Simulation summary

rhombohedral Sn4Sb3 (space group R-3m) by r²SCAN+rVV10 => bare conduction-electron plasma energy Ep 5.91 eV, lowest of the three principal unscreened plasma energies 4.51 eV, lowest-energy plasmon 14.54 eV, Q_LSP (−ε′/ε″) at 633 nm 1.2, total solar absorptance of an opaque surface 18 %, visible light transmittance of a 10 nm film 12 %
Ba2Mg6PdZn (space group Fm-3m) by r2SCAN meta-GGA => bare conduction-electron plasma energy Ep 2.78 eV, lowest-energy plasmon 9.45 eV, total solar absorptance of an opaque surface 46 %, visible light transmittance of a 10 nm film 25 %, average interband contribution to Im(ε) in the 800–2500 nm range 22
rhombohedral BaPt2CuZn4 (space group R-3m) by r2SCAN meta-GGA => bare conduction-electron plasma energy Ep 4.35 eV, lowest of the three principal unscreened plasma energies 3.00 eV, lowest-energy plasmon 10.89 eV, Q_LSP (−ε′/ε″) at 633 nm 0.88, total solar absorptance of an opaque surface 31 %, visible light transmittance of a 10 nm film 34 %
orthorhombic Ca2RuZn2 (space group Immm) by r2SCAN meta-GGA => bare conduction-electron plasma energy Ep 4.37 eV, lowest of the three principal unscreened plasma energies 2.65 eV, lowest-energy plasmon 5.69 eV, Q_LSP (−ε′/ε″) at 633 nm 0.10, total solar absorptance of an opaque surface 43 %, visible light transmittance of a 10 nm film 26 %